Simulation summary

SnGe2O6 [C2/c]
functional: r²SCAN
formation energy from the elements: -1.76 eV/atom

C22H26N4O2S2 [P-1]
functional: r2SCAN+rVV10
C 2p PDOS per atom integrated over occupied states: 2.8
occupied C 2p band center relative to the valence band maximum: -5.02 eV
H 1s PDOS per atom integrated over occupied states: 0.7
occupied H 1s band center relative to the valence band maximum: -5.69 eV
O 2p PDOS per atom integrated over occupied states: 4.6
occupied O 2p band center relative to the valence band maximum: -3.84 eV

Pb3Zn2Se5 [C2/m]
functional: GGA-PBEsol
density: 7.164 g cm⁻³
average nearest-neighbor distance: 2.570 Å
lattice constant a: 15.45 Å
lattice parameter b: 4.230 Å
length of lattice vector c: 10.27 Å
β (conventional cell): 127.6 degrees

Li3Ni2SbO6 [C2/m]
functional: r2SCAN+U
m* of holes at 13° from the c-axis: 4.7 m₀
hole effective mass along b: 8.5 m₀
effective mass of holes at 13° to the bc-plane normal: 10 m₀

Cd4TeSe3 [Pmm2], point defect Te_Cd, site 1a: 0 0 0
functional: r2SCAN+rVV10 with HSE06 band edges
E_ZPL (electron capture, initial charge +1): 0.69 eV
lattice relaxation energy for electron capture by the +1 charge state: 0.52 eV
average vibrational quantum for electron capture by a centre of charge +1: 14 meV
classical barrier for nonradiative electron capture in the +1 charge state: 0.01 eV

CaBi2O4 [R-3m]
functional: r2SCAN+rVV10
Bi 6s PDOS per atom integrated over occupied states: 1.7
occupied Bi 6s band center relative to the valence band maximum: -8.20 eV
Bi 6p PDOS per atom integrated over occupied states: 1.6
occupied Bi 6p band center relative to the valence band maximum: -3.12 eV
O 2p PDOS per atom integrated over occupied states: 5.1
occupied O 2p band center relative to the valence band maximum: -1.98 eV

Ba2La5MgGa12 intermetallic [R-3m]
functional: r2SCAN+rVV10
V/N: 26.6 Å^3/atom

half-Heusler LiMgBi
functional: r2SCAN+rVV10
theoretical bandgap energy: 0.72 eV
experiment: band gap = 0.4 eV (antifluorite type)

Rb2NbSeCl5 [I4mm], external pressure of 4 GPa
functional: r2SCAN+D3(BJ)
remark: without LO-TO splitting
maximum zone-center phonon frequency (no LO-TO splitting): 364 cm⁻¹

titanium platinum ruthenium silicide (TiPtRu2Si4) [Pm]
functional: r²SCAN
average nearest-neighbor distance at the 10-coordinate Ru site: 2.662 Å

strontium ruthenium oxide (SrRuO3) [C2/m]
functional: r²SCAN
nearest-neighbour bond length d(Ru–O): 1.88 Å
nearest-neighbour bond length d(Sr–O): 2.55 Å

thallium magnesium cobalt fluoride (Tl3Mg2CoF9) [P-3m1]
functional: HSE
theoretical Eg^dir: 5.01 eV
theoretical energy gap including spin-orbit interaction: 5.00 eV